Computed values

## tetragonal GdRh₄B₄ (#137)
r2SCAN meta-GGA results
E_hull: 25 meV/atom
cohesive energy: 6.23 eV atom⁻¹
total DOS at the Fermi energy: 0.49 per eV per atom
Sommerfeld constant without mass enhancement: 10.35 mJ/(mol K²)
ρ_calc: 9.66 g cm⁻³

## tetragonal Zr₂Co₂In (#127)
r2SCAN, harmonic results
upper edge divided by lower edge of the lowest-frequency gap in the r2SCAN phonon spectrum (set to 1 without a gap): 1.17
r2SCAN zero-point vibrational energy: 29.0 meV/atom
lattice vibrational entropy (r2SCAN, T = 298 K): 170.0 J/(mol K)

## trigonal InAlPAs (#156)
PET-OMAD-S (machine-learned potential) results
S(298.15 K): 122.32 J/(mol K)

## CrFeNi (I4mm)
r2SCAN meta-GGA results
E_hull: 214 meV/atom
cohesive energy: 4.12 eV atom⁻¹
total DOS at the Fermi energy: 0.39 per eV per atom
Sommerfeld constant without mass enhancement: 2.73 mJ/(mol K²)
ρ_calc: 7.76 g cm⁻³

## tetragonal CoPtNi₂Ge₂ (#99), fixed PdPtNi₂Ge₂ cell
PBEsol+DMFT results
electronic specific heat coefficient: 20.610 mJ/(mol K²)

## ScAg3Zn4 (P4/mmm)
r2SCAN meta-GGA results
E_hull: 80 meV/atom
cohesive energy: 2.43 eV atom⁻¹
total DOS at the Fermi energy: 0.35 per eV per atom
Sommerfeld constant without mass enhancement: 6.56 mJ/(mol K²)
ρ_calc: 8.08 g cm⁻³

## monoclinic Hf₂VTe₆ (#12)
PBEsol+DMFT results
electronic specific heat coefficient: 62.802 mJ/(mol K²)

## orthorhombic Ca₄Ag₃Al (#25)
r2SCAN meta-GGA results
E_hull: 32 meV/atom
cohesive energy: 2.84 eV atom⁻¹
total DOS at the Fermi energy: 0.65 per eV per atom
Sommerfeld constant without mass enhancement: 12.32 mJ/(mol K²)
ρ_calc: 3.92 g cm⁻³

## tetragonal Nb₅Te₄ (#87)
r2SCAN meta-GGA results
E_hull: 17 meV/atom
cohesive energy: 5.03 eV atom⁻¹
total DOS at the Fermi energy: 0.57 per eV per atom
Sommerfeld constant without mass enhancement: 12.06 mJ/(mol K²)
ρ_calc: 8.11 g cm⁻³
E_form (SOC): -0.437 eV atom⁻¹

## orthorhombic Ca₂GaSbSe₅ (#36)
r2SCAN+rVV10 results
heat capacity at constant volume (50 K): 89.1 J/(mol K)
heat capacity at constant volume (100 K): 163.8 J/(mol K)
heat capacity at constant volume (200 K): 205.2 J/(mol K)
heat capacity at constant volume (298 K): 215.1 J/(mol K)
heat capacity at constant volume (600 K): 222.3 J/(mol K)
heat capacity at constant volume (1000 K): 224.1 J/(mol K)

## monoclinic Rb₂In₂As₂O (#12), element: In
PBEsol, harmonic, at constant volume results
harmonic Cv(298 K) from PBEsol: 165.9 J/(mol K)

## TiVAg (I4/mmm)
r2SCAN meta-GGA results
E_hull: 111 meV/atom
cohesive energy: 4.00 eV atom⁻¹
total DOS at the Fermi energy: 0.83 per eV per atom
Sommerfeld constant without mass enhancement: 5.85 mJ/(mol K²)
ρ_calc: 6.84 g cm⁻³

## MnFe2GaN (C2/m)
r2SCAN meta-GGA results
E_hull: 145 meV/atom
cohesive energy: 4.24 eV atom⁻¹
total DOS at the Fermi energy: 0.52 per eV per atom
Sommerfeld constant without mass enhancement: 6.15 mJ/(mol K²)
ρ_calc: 7.22 g cm⁻³

## TaPd6Cu3 (P21/m)
r2SCAN meta-GGA results
E_hull: 41 meV/atom
cohesive energy: 4.66 eV atom⁻¹
total DOS at the Fermi energy: 0.39 per eV per atom
Sommerfeld constant without mass enhancement: 9.1 mJ/(mol K²)
ρ_calc: 11.8 g cm⁻³
E_form (SOC): -0.240 eV atom⁻¹

## hexagonal Li₅Ni (#189), fixed Li₅Pd cell
PBEsol+DMFT results
electronic specific heat coefficient: 6.606 mJ/(mol K²)

## orthorhombic Sr₄Zn₃Ga (#25)
r2SCAN meta-GGA results
E_hull: 14 meV/atom
cohesive energy: 2.07 eV atom⁻¹
total DOS at the Fermi energy: 0.70 per eV per atom
Sommerfeld constant without mass enhancement: 13.28 mJ/(mol K²)
ρ_calc: 4.10 g cm⁻³